According to r2SCAN+D3(BJ)-ATM, Cs₂BaPtO₄ (space group I4̄m2) has a unit-cell volume of 322.6 Å³, a number of formula units Z of 2 and a volume per atom of 20.16 Å³.

According to DFT (PBEsol), Bi₂TiAlO₆ (space group Amm2) has a unit-cell volume (20 atoms) of 236.7 Å³.

At the BLYP level, CrB-type NbB (space group Cmcm) shows a unit-cell volume of 94.72 Å³, a number of atoms in the cell of 8 and a volume per atom of 11.84 Å³.

According to r2SCAN-L, AgSnBi₂Te₄ (space group P2/m) has a unit-cell volume of 251.8 Å³ and a number of atoms in the cell of 8.

At the r2SCAN meta-GGA level, Ag₃CuNi₂Sn₂ (space group Pm) shows a unit-cell volume (16 atoms) of 254.1 Å³.

According to r2SCAN+rVV10, ordered Ga₀.₈Al₀.₂As (space group Cmc2₁) has a unit-cell volume of 901.6 Å³, a number of atoms in the cell of 40 and a volume per atom of 22.54 Å³.

At the DFT (PBEsol) level, Hg4Zn2SeTe5 (space group Cm) shows a unit-cell volume (24 atoms) of 748.4 Å³.

At the r2SCAN+rVV10 level, AgCd₂InS₄ (space group I4̄2m) shows a unit-cell volume (Z = 2) of 394.2 Å³.

According to PET-MAD-S 1.6 (machine-learned potential), Ca₂NF (space group P3̄m1) has a unit-cell volume (4 atoms) of 62.30 Å³ and a volume per atom of 15.57 Å³.

According to HISS, Mn₄FePtCo₄ (space group P4mm) (remark: doubtful) has a unit-cell volume (10 atoms) of 144.3 Å³ and a volume per atom of 14.43 Å³.

At the r2SCAN meta-GGA level, TaMoSi (space group Fmmm) shows a unit-cell volume (Z = 8) of 365.0 Å³.

According to r2SCAN+rVV10, CsNbMo₂S₆ (space group Amm2) has a unit-cell volume of 2900 Å³ and a number of formula units Z of 12.

At the r2SCAN+rVV10 level, Nb2MoO8 (space group P21) shows a unit-cell volume of 264.9 Å³, a number of atoms in the cell of 22 and a volume per atom of 12.04 Å³.

At the DFT (PBEsol) level, SnGe (space group P3m1) shows a unit-cell volume of 90.65 Å³, a number of formula units Z of 2 and a volume per atom of 22.66 Å³.

According to r2SCAN meta-GGA, ZrNb5C6 (space group C2/m) has a unit-cell volume of 276.2 Å³, a number of atoms in the cell of 24 and a volume per atom of 11.51 Å³.

According to r2SCAN+rVV10, C₆H₅F₄NO₃S (space group P2₁/c) has a unit-cell volume of 848.0 Å³ and a number of formula units Z of 4.